Simulation summary

orthorhombic Hf₂NbTi₂C₅ in Imm2 by MACE-MPA-0 (machine-learned potential) -> unit cell volume 228.8 Å³, number of atoms in the cell 20
tetragonal Y₇Mg₃Ru₄Cl₂ in P4mm by r2SCAN+rVV10 -> unit cell volume 361.9 Å³, number of formula units Z 1
Mg2Pt2BiSb in R3m by DFT-r2SCAN -> unit cell volume (hexagonal axes) 390.2 Å³, number of atoms in the cell 18
tetragonal K₂ReCl₆ in P4/mnc by r2SCAN+rVV10 -> unit cell volume (Z = 2) 461.2 Å³
cubic ScPd₄Au in F4̄3m by DFT-r2SCAN -> unit cell volume 398.1 Å³, number of formula units Z 4
beta-tin Si in I4₁/amd by SCC-DFTB (tight binding) -> unit cell volume 66.30 Å³, number of atoms in the cell 4
tetragonal Al₂Si in P4/nmm by vdW-DF2 -> unit cell volume 108.5 Å³, number of formula units Z 2
chalcopyrite AgInSe₂ by PET-MAD-S 1.6+D3(BJ) (machine-learned potential) -> unit cell volume 439.7 Å³, number of formula units Z 4
LaCu2In3 in P6/mmm by HSEsol -> unit cell volume 124.8 Å³, number of formula units Z 1
Ni2FeTl in P4/nmm by DFT-r2SCAN -> unit cell volume 125.2 Å³, number of atoms in the cell 8, volume per atom 15.65 Å³
Mg2Bi2S4IBr in Cm by r2SCANh -> unit cell volume 499.9 Å³, number of formula units Z 2, volume per atom 25.00 Å³
monoclinic Sc₂O₂Te in P2₁/m by DFT-r2SCAN -> unit cell volume 170.7 Å³, number of formula units Z 2